DFT results

crystal	symmetry	method	ΔE_hull [meV/atom]	density [g cm⁻³]
Cu₃O₁₆P₄Sr₃	C2/c, No. 15	r²SCAN+U	0.0	4.02